At the r²SCAN+U level, rhombohedral HgMoS2O8 in R-3 shows a magnetic moment of 0.00 μ_B/atom.
According to r²SCAN+rVV10, tetragonal GaNaTe2 in I4/mcm has a magnetic moment of 0.00 μ_B/atom.
At the BEEF-vdW level, a (101)-oriented slab of AgTiZr (thickness ≈ 10 Å, Li substituted for the outermost Ag) shows a magnetic moment of 0.15 μ_B/atom.
According to DFT-LDA, the (110) face of monoclinic AlAg2Mn2S6 in C2/m (9.7 Å thick film) has a magnetic moment of 0.51 μ_B/atom.